Computed values

| formula | symmetry | theory | mean interband ε″ (800–2500 nm) |
|---|---|---|---|
| NbNi4In | #63 | r2SCAN meta-GGA | 41 |
| LaRh6P4 | #187 | r2SCAN meta-GGA | 22 |
| IrTeSe | #156 | r²SCAN+rVV10 | 27 |
| Zr3NbZn2 | #65 | r2SCAN meta-GGA | 47 |
| Hf3GaC | #63 | r2SCAN meta-GGA | 16 |
| WPt6Cu5 | #65 | r2SCAN meta-GGA | 47 |
| Sc2Pd5Sn | #55 | r2SCAN meta-GGA | 29 |
| ScMgZn | P63/mmc | r2SCAN meta-GGA | 18 |
| Pd3Cu3In2 | #47 | r2SCAN meta-GGA | 40 |
| CuGe2As3 | #44 | r2SCAN meta-GGA | 8.9 |
| ZrAsP | #129 | r2SCAN meta-GGA | 16 |
| YMg2Sn | P4/mmm | r2SCAN meta-GGA | 20 |